Crystal  Symmetry  Theory  Result  lab value
lithium iodide (LiI)  P4/nmm, #129  HSE06+D3  calculated minimum direct energy gap 4.88 eV; density ρ 3.95 g cm⁻³; energy above the convex hull of competing phases 57 meV per atom  LiI (Fm-3m): band gap 5.9 eV, density 4.06 g/cm³ (298 K)
Sr2PtGaGe2  P-6m2  r2SCAN+rVV10  largest principal value of the plasma frequency tensor 4.37 eV; plasma frequency spread Δω$_{p}$ (max − min) 3.54 eV  -